r²SCAN+rVV10 predicts that PaPo$_{2}$ (Immm) has a states at the Fermi level per eV per atom of its element (Pa 6d) of 0.15, a states at the Fermi level per eV per atom of its element (Pa 5f) of 1.19 and a states at the Fermi level per eV per atom of its element (Po 6p) of 0.077.
r²SCAN+rVV10 shifted to the HSE06 gap predicts that CsPuSnI$_{6}$ (P312) has a refractive index at long wavelengths of 1.98, an electronic permittivity of 3.91, a refractive index at 589 nm of 2.07, a birefringence at long wavelengths of 0.041, a birefringence at 589 nm of 0.072 and an onset of direct absorption at 1 per μm of 2.51 eV.
r²SCAN+rVV10 predicts that La$_{4}$BiPS$_{2}$ (P2/m) has a mean Bader charge (La) of 1.60 e, a mean Bader charge (Bi) of -1.55 e, a mean Bader charge (P) of -1.84 e and a mean Bader charge (S) of -1.51 e.
r2SCAN predicts that Ag$_{2}$BeGeO$_{4}$ (I$\bar{4}$) has a bulk modulus of 130 GPa.
r2SCAN gives Ba$_{6}$SrCa$_{8}$ (R$\bar{3}$) an elastic constant (C11) of 21.4 GPa, an elastic constant (C12) of 6.1 GPa, an elastic constant (C13) of 6.7 GPa, an elastic constant (C33) of 23.7 GPa, an elastic constant (C44) of 3.6 GPa and an elastic constant (C14) of 3.1 GPa.
PBE0, of the electrons alone, at long wavelengths gives Cs$_{2}$Er$_{2}$W$_{2}$SiO$_{12}$ (P2$_{1}$2$_{1}$2$_{1}$) a refractive index of 1.669 and a birefringence of 0.008.
r²SCAN+rVV10 shifted to the HSE06 gap gives C16H28N2O10PtS4 (P-1) a refractive index at long wavelengths of 1.86, an electronic permittivity of 3.44, a refractive index at 589 nm of 2.10, a birefringence at long wavelengths of 0.465, a birefringence at 589 nm of 0.961 and an onset of direct absorption at 1 per μm of 2.26 eV.
PET-OMat-S (machine-learned potential) gives the (101) surface of V$_{3}$W$_{2}$Al (P4/mmm) (11.7 Å film) a surface energy of 2.8 J/m2.
r2SCAN gives Cr4Mg2CAs (P-3m1) (remark: doubtful) a lowest optical phonon at the zone centre (negative if imaginary) of 35.62 cm⁻¹.
r2SCAN gives RuAg$_{2}$Zn$_{5}$ (I4/mmm) (remark: metallic, and in good metals electrons carry most of the heat) a bulk over shear modulus of 2.78, a longitudinal sound speed of 4.49 km/s, a transverse sound speed of 2.21 km/s, a mean sound speed of 2.49 km/s, a Debye temperature of 303 K and a minimum lattice thermal conductivity of 0.83 W/(m K).
r²SCAN+rVV10 gives K$_{4}$BeBi$_{2}$ (R$\bar{3}$m) a distance to the next valence band of 0.00 eV.
DD-RSH-CAM predicts that Ba vacancy in BaZn3Sn4O12 (Im-3) (remark: further charges may be stable) has a transition level above valence band (+2/0) of 1.39 eV, a transition level below conduction band (+2/0) of 2.72 eV, a transition level above valence band (0/-2) of 1.58 eV and a transition level below conduction band (0/-2) of 2.53 eV.
r²SCAN+rVV10 predicts that a random alloy of Ge$_{0.068}$Cd$_{0.932}$Se (P6$_{3}$mc) has a formation energy of -0.7 eV/atom.
r2SCAN gives the (10-11) surface of YCo5 (P6/mmm) (ending in YCo2 over Co and, on the other side, ending in Co over Co and Co) a mean surface energy of 2.14 J/m² and a mean tensile surface stress averaged over directions of 1.2 N/m.
r²SCAN+rVV10 gives Tl3Sc2InTe6 (C2/m) a plasma frequency of 1.26 eV, a rms Fermi velocity of 3.29 ×10⁵ m/s, a resistivity times mean free path of 123 ×10⁻¹⁶ Ω m², a lowest plasma frequency of 1.16 eV, a highest plasma frequency of 1.33 eV and a resistivity times mean free path along best axis of 107 ×10⁻¹⁶ Ω m².
r2SCAN predicts that delafossite silver aluminium oxide (R$\bar{3}$m) (at 300 K) has a cubic forces at classical thermal displacements percent of harmonic of 14, a four phonon percent of heat carrying phonons scattering of 12 and a tunnelling percent of conductivity of 0.00.
SCAN+rVV10 gives Ca$_{2}$PdO$_{4}$ (Cmmm) a volume of 14 Å³/atom.
r²SCAN+rVV10 gives Im$\bar{3}$m Cs(110) on I4/mmm Bi$_{2}$O$_{2}$Te(103) a shortest distance across of 2.75 Å and an interface dipole of -1.64 eV.
PET-MAD-S 1.6 (machine-learned potential) gives RhAu$_{3}$Cu$_{4}$ (C2/m) (remark: without LO-TO splitting) a highest zone-center phonon of 208 cm-1.
HISS predicts that ordered HgS$_{0.8}$Se$_{0.2}$ (I4/mmm) (on the lattice of Pb5S4Se) has a theoretical band gap of 0.0 eV.
r2SCAN predicts that SrLaCuGe$_{3}$ (Fmmm) has a bulk modulus of 70 GPa.
PBEsol predicts that the (100) surface of Mn$_{5}$ZnGa$_{2}$ (I4/mmm) (9.4 Å film) (remark: doubtful) has a magnetic moment of 0.9 μB/atom.
r2SCAN predicts that Nb$_{3}$S$_{4}$ (C2/m) has a theoretical band gap of 0.0 eV. Experiment gives Nb3S4 (P63/m) a band gap of 0 eV (a metal, no gap).
r2SCAN predicts that Sr$_{3}$Rh$_{2}$Zn$_{4}$ (C2/m) has an interband ε2 (3 eV) of 8.0 and an interband ε2 (5 eV) of 2.4.
r2SCAN predicts that BaLaGe2 (Pmmn) has a largest atomic moment of 0.14 μB, a magnetisation of 0.04 T, a size of the spin polarisation at Fermi level of 24 % and a lead of parallel spins over the best other order of 10.4 meV per magnetic atom.
r2SCAN gives KNbS$_{3}$ (Amm2) (remark: doubtful: it relaxed to a cell whose proportions differ from the given one's by over 8%) a formation energy of -1.2 eV/atom.
r²SCAN+U gives Y$_{2}$ZnNiO$_{6}$ (R$\bar{3}$) an elastic constant (C15) of -21.3 GPa.
PBEsol gives TiPtPdZn (I$\bar{4}$m2) a lowest optical phonon at the zone centre (negative if imaginary) of 112.4 cm⁻¹.
HSE06 gives Ru$_{2}$CuAl$_{3}$ (Cmmm) an elastic Debye temperature of 556.9 K.
LDA predicts that FeNi$_{3}$ (I4/mmm) has a density of states within about 0.2 eV of the Fermi level of 1.003 states/eV per atom, a mean Fermi velocity of 2.375 10⁵ m/s, a spin polarisation near the Fermi level of -62.64 %, a largest spin moment on one atom of 2.649 μB, a magnetocrystalline anisotropy (positive for an easy axis) of -0.053 meV/atom and a magnetocrystalline anisotropy per volume (positive for an easy axis) of -0.831 MJ/m³. In experiments on FeNi3 (Cu3Au type, Pm-3m), the ordered moment is 2.97 μB (for Fe, ordered, neutron diffraction). In experiments on FeNi3 (Pm-3m), the magnetic anisotropy constant is -0.0025 MJ/m³ (K1, slowly cooled, atomically ordered).
r²SCAN+rVV10 gives BaAg$_{2}$VSe$_{3}$S (P1) a states at the Fermi level per eV per atom of its element (Ag 4d) of 0.030, a states at the Fermi level per eV per atom of its element (Ba 5d) of 0.024, a states at the Fermi level per eV per atom of its element (V 3d) of 0.45, a states at the Fermi level per eV per atom of its element (Se 4p) of 0.077 and a states at the Fermi level per eV per atom of its element (S 3p) of 0.071.
r2SCAN gives Hf$_{3}$Fe$_{2}$Rh (P4/mmm) a sizes of spin moments (with spin-orbit coupling, Fe) of 1.38 μB and a net spin moment (with spin-orbit coupling) of 1.18 μB per formula unit.